Simulation summary

strontium bromide iodide (Pnma, No. 62) | vdW-DF3-opt2 | unit-cell volume (Z = 4): 391.4 Å³
tungsten mononitride (P6_3mc, No. 186) | PET-MAD-S 1.6 (machine-learned potential) | cell volume V (Z = 2): 47.37 Å³
Ca3MgTe2Br4 (R3m, No. 160) | r2SCAN+rVV10 | unit-cell volume (hexagonal axes): 928.5 Å³ | number of formula units Z: 3
BaSrAgAuO4 (P-1) | DFT-HSE06 | volume of the unit cell (Z = 1): 134.2 Å³
titanium dioxide (Pbcn, No. 60) | DFT-r2SCAN | cell volume: 372.2 Å³ | number of atoms in the cell: 36
Ba2SnGeF8 (P4mm) | r2SCAN+rVV10 | cell volume V: 193.4 Å³ | number of atoms in the cell: 12
HfZrMo2Si2 (Pmn21) | DFT-PBEsol | volume of the unit cell: 196.0 Å³ | number of formula units Z: 2
MgNi (P6_3/mmc, No. 194) | DFT-PBEsol | unit cell volume: 169.9 Å³ | number of formula units Z: 6